{"formula": "triclinic In5Sb3SnTe", "sg": "P1", "xc": "r²SCAN+rVV10", "C45 [GPa]": 0.0, "C46 [GPa]": 0.0, "C56 [GPa]": -0.1}
{"formula": "Rh4Ir3Cu", "sg": "C2/m", "xc": "r²SCAN", "average interband dielectric loss factor ε″ over the 800–2500 nm band": 139}
{"formula": "trigonal CaSe3Sr2", "sg": "P-3m1", "case": "T/K = 300", "xc": "r²SCAN+rVV10", "a-axis lattice thermal conductivity [W/m·K]": 9.0, "b-axis lattice thermal conductivity [W/m·K]": 9.0, "κ_lat (c axis) [W/m·K]": 8.9}
{"formula": "monoclinic Cu2GeHgSSe3", "sg": "Cm", "xc": "PBEsol", "remark": "without LO-TO splitting", "ω_max(Γ) [1/cm]": 331}
{"formula": "monoclinic Ga3Y3Zn", "sg": "C2/m", "xc": "r²SCAN", "EFG V_zz (Zn) [×10²¹ V/m²]": 3.66, "zinc electric field gradient (EFG) asymmetry parameter": 0.40, "Zn NQCC (absolute value) [MHz]": 10.8, "maximum zinc nuclear quadrupole resonance (NQR) frequency [MHz]": 3.14}
{"formula": "orthorhombic Ga2SSe2", "sg": "Imm2", "case": "T/K = 300", "xc": "r²SCAN+rVV10", "third- to second-order force ratio F_3/F_2 in percent at classical thermal displacements": 18, "percentage of the inverse lifetime of heat-carrying phonons due to four-phonon collisions": 13, "coherence contribution to lattice thermal conductivity in percent": 1}
{"formula": "monoclinic S4SeSr5", "sg": "C2/m", "case": "Cr_Sr defect, 4i site at (0.2, 0, 0.8)", "xc": "r²SCAN+rVV10 with HSE06 band edges", "300 K emission peak width (FWHM) for capture of a CBM electron by the +1 charge state [eV]": 0.55}
{"formula": "cubic CaSe4Sn3", "sg": "Pm-3m", "xc": "optB88-vdW", "cell volume per atom [A^3/atom]": 28.1}